rhombohedral TiF3 (R-3c) by r2SCAN-L -> conventional cell volume (hexagonal axes, 24 atoms) 338.4 Å³, volume per atom 14.10 Å³
stannite Cu2Se4SnZn by r²SCAN -> conventional cell volume 369.6 Å³, number of atoms in the cell 16
CoGe2Li2O6 (Fdd2, no. 43) by PBE+U -> conventional cell volume (Z = 8) 1116 Å³, volume per atom 12.68 Å³
Nb (Fm-3m, no. 225) by GGA-PBE -> conventional cell volume 74.75 Å³, number of atoms in the cell 4
CuGeSr (I41md, no. 109) by SevenNet-0 (machine-learned potential) -> conventional cell volume (12 atoms) 280.0 Å³
BiCs2O4Sb (C2, no. 5) by r2SCAN+rVV10 -> conventional cell volume (Z = 2) 371.2 Å³
HgSe2Zn (Cmmm, no. 65) by GGA-PBEsol -> conventional cell volume 429.2 Å³, number of formula units Z 4
Ti2VZr (P4/mmm, no. 123) by r²SCAN -> conventional cell volume 70.86 Å³, number of atoms in the cell 4, volume per atom 17.71 Å³